DFT results

Compound  Space group  Case  Theory  Remark  Formation enthalpy [eV]
RuRhPt6  P4/mmm, No. 123  C_i[0], 32-atom cell, chemical potentials of the pure elements  r2SCAN+SOC  doubtful: it includes the strain energy of another functional's geometry  1.65
Mg3CdZn2Se6  Cm, No. 8  F_i[0], 36-atom cell, chemical potentials of the pure elements  HSE06  doubtful: it includes the strain energy of another functional's geometry  -1.99
Mg3Al2GeO8  Cm, No. 8  V_O[0] (site 3 of 8), 28-atom cell, chemical potentials of the pure elements  r²SCAN  -  3.89
Sc2InN  R-3m  neutral Sc vacancy, 28-atom cell, from the pure elements  SCAN+rVV10  doubtful: it includes the strain energy of another functional's geometry  3.44